Within r2SCAN+rVV10 with independent particles and HSE06's gap, Ag3AuTe2 [I4132] is found to have a spread in the absorption edge across light polarizations of 0.00 eV.
gamma-vanadium dihydride [Fm-3m] (-1.5% biaxial strain in (001), no Poisson relaxation) was studied in r²SCAN, where its room-temperature resistivity equals 13 uOhm cm.